{"compound": "(0001) MgAl2Se4 surface", "space_group": "No. 166", "system": "Se termination above Al, from the bulk band edges", "method": "r²SCAN+rVV10", "surface ionization energy [eV]": 5.19}
{"compound": "Be2Sn2As3P", "space_group": "C2", "system": "(100) surface, ending in half a plane of As over BeSn, from the bulk band edges", "method": "hybrid DFT (HSE06)", "surface ionization energy [eV]": 5.42}
{"compound": "(10-10) Ca2PbBr6 surface", "space_group": "No. 162", "system": "18.9 Å film", "method": "DFT (r2SCAN)", "surface ionization energy [eV]": 6.58}
{"compound": "(010) Pb3TeO4I2 surface", "space_group": "No. 38", "system": "5.7 Å film", "method": "DFT (r2SCAN)", "surface ionization energy [eV]": 6.55}
{"compound": "(100) BaNi(SO4)2 surface", "space_group": "No. 12", "system": "O termination above O, from the bulk band edges", "method": "r²SCAN+U", "surface ionization energy [eV]": 8.07}
{"compound": "(010) Y2MgVO6 surface", "space_group": "No. 14", "system": "2 O termination above Y, from the bulk band edges", "method": "r²SCAN+U", "surface ionization energy [eV]": 5.36}
{"compound": "(001) ordered Ga0.5Al1.5O3 surface", "space_group": "No. 2", "system": "Al2O4 termination above GaAl, from the bulk band edges", "method": "DFT (r2SCAN)", "surface ionization energy [eV]": 7.00}
{"compound": "(110) V4Co5Sb5 surface", "space_group": "No. 82", "system": "a half-occupied layer of Sb termination above Co, from the bulk band edges", "method": "DFT (r2SCAN)", "surface ionization energy [eV]": 4.76}
{"compound": "AgZn2AlS4", "space_group": "I-42m", "system": "(101) surface, ending in half a plane of Ag over S, from the bulk band edges", "method": "DFT (r2SCAN)", "surface ionization energy [eV]": 6.20}
{"compound": "(101) BaMg2OsH8 surface", "space_group": "No. 131", "system": "a half-occupied layer of H termination above H, from the bulk band edges", "method": "DFT (r2SCAN)", "surface ionization energy [eV]": 5.28}
{"compound": "(100) Ca2AsH surface", "space_group": "No. 129", "system": "8.7 Å film", "method": "DFT (r2SCAN)", "surface ionization energy [eV]": 3.05}
{"compound": "CaNi(CO3)2", "space_group": "R-3", "system": "(01-12) surface, ending in C over O, from the bulk band edges", "method": "hybrid DFT (HSE06)", "surface ionization energy [eV]": 8.27}
{"compound": "(0001) In6WO12 surface", "space_group": "No. 148", "system": "3 O termination above 3 O and 3 In, from the bulk band edges", "method": "hybrid DFT (HSE06)", "surface ionization energy [eV]": 8.06}
{"compound": "(10-14) Ba3SrNb2O9 surface", "space_group": "No. 176", "system": "2 O termination above O, from the bulk band edges", "method": "DFT (r2SCAN)", "surface ionization energy [eV]": 5.61}
{"compound": "(110) LaSiAsP2 surface", "space_group": "No. 33", "method": "DFT (r2SCAN)", "surface ionization energy [eV]": 4.40}
{"compound": "Cs2GeBr6", "space_group": "Fm-3m", "system": "(110) surface, 15.1 Å film", "method": "hybrid DFT (HSE06)", "surface ionization energy [eV]": 7.15}